Calculated properties

With r2SCAN, we obtain for tantalum iron phosphide (Ta₄FeP) (space group P4/mcc, No. 124) an axial strain ε_a (%) at a volume strain of 1% of 0.34 and a percentage lattice strain Δc/c at 1% volume dilatation of 0.33.
Calculations on AgBO₂ (space group I4̄2d, No. 122) with r2SCAN yield an axial strain ε_a (%) at a volume strain of 1% of 0.30 and a percentage lattice strain Δc/c at 1% volume dilatation of 0.40.